Simulation summary

C₂H₈CaN₈O₆ [No. 15] | r2SCAN+rVV10 | unit cell volume (Z = 4) 923.0 Å³
CuYGeS4 [I-4] | r2SCAN meta-GGA (remark: doubtful: it relaxed to a cell whose proportions differ from the given one's by over 8%) | volume of the conventional unit cell 315.0 Å³ | number of formula units Z 2
W6Si3CN2 [P2] | DFT (PBEsol) | unit cell volume 153.1 Å³ | number of formula units Z 1
ZrSe2 [R-3m] | r2SCAN+D3(BJ)-ATM | volume of the conventional unit cell (hexagonal axes) 238.3 Å³ | number of formula units Z 3 | volume per atom 26.48 Å³